cubic Mg₄Rh₃ (I4̄3d), spin polarisation off | PBE | computed bandgap energy 0.00 eV
monoclinic Bi₂Sb₂SeTe₅ (Cm), two-dimensional crystal, 2-layer slab | SevenNet-l3i5+D3(BJ) (machine-learned potential) | energy of cleavage 0.43 J m-2
Li3Ni4FeO8 (P-1) | r2SCAN+U (remark: the magnetic order is undecided) | total magnetic moment per atom 0.31 μ_B/atom
tetragonal Rb₄UO₅ (I4), temperature: 300 | r2SCAN | κL along the highest-κ direction at 300 K (r2SCAN, BTE) 1.81 W m-1 K-1 | smallest principal value of the lattice thermal conductivity tensor at 300 K from the Boltzmann transport equation with r²SCAN 1.79 W m-1 K-1 | ratio of κL in the most conductive direction to that in the least conductive at 300 K (Boltzmann transport, r²SCAN) 1.01 | r2SCAN-BTE orientationally averaged lattice thermal conductivity at 300 K in the isotopically pure limit 1.81 W m-1 K-1 | mean fractional phonon linewidth ⟨Γ/ω⟩ at T = 300 K from r²SCAN 4.6 % | wave-like tunneling fraction of the lattice thermal conductivity at 300 K calculated with r2SCAN 9 %